Computed values

* PbSnxTi1−xO3 (x = 0.25)/K0.5Ag0.5Ta0.5Sb0.5O3 heterostructure grown on SrTiO3(001): a dielectric-dependent hybrid + spin-orbit coupling VBO (first layer − the second layer) 1.016 eV, calculated energy gap of the first layer 2.545 eV, calculated energy gap of the second layer 4.626 eV
* Hf2TiNi2Pt2As4 (Pm): r2SCAN meta-GGA shear modulus G 60.3 GPa, tensile modulus 158 GPa, Poisson's ratio 0.31, crystallographic density D_x 11.1 g/cc, hydrostatic bulk modulus 135 GPa, elastic anisotropy (universal index) 0.22
* YInW2N6 (I41/a): r2SCAN meta-GGA crystallographic density D_x 8.34 g/cc, formation energy with respect to competing phases 110 meV atom⁻¹, cohesive energy 5.78 eV per atom
* Ag2Ga5 (C2/m): r2SCAN meta-GGA electric field gradient V_zz at Ag -4.64 ×10²¹ V/m², quadrupole asymmetry parameter for silver 0.30
* Ba2ZnBi2 (Cmc21): DFT-LDA (remark: doubtful: it includes the strain energy of another functional's geometry) E_f -0.7 eV per atom
* SrNi2Ge(10-10) (P63/mmc), half a layer of Ge termination above SrNi2: r2SCAN meta-GGA WF 3.8 eV
* Zr3Co2Ga3 (Cmcm): r2SCAN meta-GGA E_f -0.5 eV per atom
* InGa7As8 (F-43m), at 600 K: r2SCAN meta-GGA phonon frequency at which cumulative κ_lat reaches 50% of the total 49 cm-1, phonon frequency at which cumulative κ_lat reaches 90% of the total 116 cm-1